Q: What does r²SCAN+U give for Cl6MgRbU in P-31c, no. 163?
A: The valence-band separation E_v1 − E_v2 within the VBM spin channel is 0.00 eV.

Task: estimate the DFT-r2SCAN result for BaPtSi2 in Pmmn, no. 59.
Answer: first-neighbor distance r(Pt–Si) 2.47 Å and first-neighbor distance r(Ba–Si) 3.32 Å

Q: What does r²SCAN+U give for BaCoMnO5Y in P4mm, no. 99?
A: The net magnetization is 0.17 μB per atom.

Task: estimate the DFT-r2SCAN result for the Ge3SSe2 (001) surface in C2/m, no. 12 (top layer 2 Ge, then SeS2 and, on the other side, top layer Ge, then 3 Se).
Answer: tensile surface stress averaged over both faces and all in-plane directions 0.4 N/m

Task: estimate the DFT-r2SCAN result for As3Be3H3Mg2Zn in R3, no. 146.
Answer: density of electronic states g(E) within roughly 0.4 eV on either side of the Fermi level 0.073 states/eV per atom and highest zone-center phonon frequency of the computed cell 1576 cm-1

Task: estimate the r²SCAN+SOC result for electrons in the conduction band of Ca4F2O3 in C2/m, no. 12.
Answer: maximum power factor per unit relaxation time (PF/τ) for Seebeck magnitudes ≥ 100 μV/K at 300 K 3.2 ×10¹⁰ W/(m K² s) and maximum power factor per unit relaxation time (PF/τ) for Seebeck magnitudes ≥ 100 μV/K at 600 K 18 ×10¹⁰ W/(m K² s)

Q: What does rVV10 give for 1T-palladium diselenide in P-3m1, no. 164?
A: The minimum optical phonon frequency ω_min at the Γ point (imaginary modes negative) is 107.5 cm-1.

Q: What does DFT-r2SCAN give for CdCuGaS3 in Cm, no. 8 (+3% biaxial strain in the (001) plane, other dimensions held)?
A: The E_strain is 17.80 meV/atom and the average in-plane normal stress (+ tensile, − compressive) is 4.301 GPa.